First-principles data

[r2SCAN] MnFeGe2 (P21): magnetic moment = 4.77 μB/formula unit
[r2SCAN] Ni2IrSi (Fmmm): magnetic moment = 0.87 μB/formula unit
[r2SCAN] WCo2 (P63/mmc): magnetic moment = 3.45 μB/formula unit
[HSE03] ScCo (Pm-3m): magnetic moment = 0.00 μB/formula unit
[r2SCAN+rVV10] Y4SnSe2 (Cmcm): magnetic moment = 0.29 μB/formula unit
[r2SCAN] FeP2O6 (I-42m) (remark: the magnetic order is undecided): magnetic moment = 4.00 μB/formula unit
[r2SCAN+U+rVV10] Y2BiNiO6 (P1): magnetic moment = 0.00 μB/formula unit
[r2SCAN+rVV10] GaP4N7 (C2/c): magnetic moment = 0.00 μB/formula unit
[r2SCAN] Ba32Y16CuO48F15 (Cm): magnetic moment = 0.00 μB/formula unit
[HSE06] ZnGaSnP3 (Cm): magnetic moment = 0.00 μB/formula unit
[r2SCAN+U] Na2Fe2MoO5 (C2): magnetic moment = 9.0 μB/formula unit
[r2SCAN] Al2Si (P-3m1): magnetic moment = 0.00 μB/formula unit